First-principles data

crystal  space group  method  absorption cross section per particle volume (C_abs/V) for a small sphere immersed in water, 400 to 700 nm [μm²/μm³]  absorption cross section per particle volume (C_abs/V) for a small sphere immersed in water, 700 to 1350 nm [μm²/μm³]
orthorhombic Pt6Cu5Ge  #65  r2SCAN  16  5.2
orthorhombic Mg3IrPd2  #65  r2SCAN  21  5.0
tetragonal La2In8Sn  #123  r2SCAN  14  3.0
hexagonal FeNi3  #187  r2SCAN  14  3.5
monoclinic CaMg9Ga3  #12  r2SCAN  9.5  2.2
La2NiPd3As4  P-4m2  r2SCAN  18  8.3
tetragonal Sr2MgIn3Sn4  #115  r2SCAN  12  5.1
orthorhombic Ti2IrZn5  #55  r2SCAN  17  4.6
tetragonal BaYGa  #129  r2SCAN  17  5.2
tetragonal Nb5Mo3  #123  r2SCAN  11  4.0
Mg2AgZn2  C2/c  r2SCAN  8.5  2.7
rhombohedral Zn3Al2  #166  r2SCAN  4.9  1.1
tetragonal Ca2Pd4Sn3Ge  #115  r2SCAN  38  3.4
monoclinic NiRh5In6  #10  r2SCAN  21  7.3
Sr2Pt4In3Sb  P-4m2  r2SCAN  28  4.2
tetragonal Y3CBi  #127  r2SCAN  18  9.0
monoclinic Cu3V4S8  #8  r2SCAN  12  5.3
Sc2NiSi3  Fmmm  r2SCAN  13  5.4
orthorhombic Ca6Mg5Ga  #71  r2SCAN  31  7.7
hexagonal Sc6RhBi2  #189  r2SCAN  14  6.8
tetragonal Hf4CoP  #124  r2SCAN  15  5.0
MnPdPt2  I4/mmm  r2SCAN  12  3.9
Y4Rh2InGe4  C2/m  r2SCAN  13  4.8
3R-CaGe2  -  r2SCAN  7.0  1.4
tetragonal BaAg6Sb2  #123  r2SCAN  16  9.3
tetragonal Ca2Pd3AgSb4  #115  r2SCAN  24  6.6
Ta2Nb5Sn  I4/mmm  r2SCAN  14  3.4
Au8InGe2  C2/m  r2SCAN  14  2.6
fcc K  -  r2SCAN  88  11
ScCuZn  P-6m2  r2SCAN  27  4.7
Sr2Ni12P7  P-6  r2SCAN  22  6.1
1T-TiSeS  -  r2SCAN+rVV10  16  3.1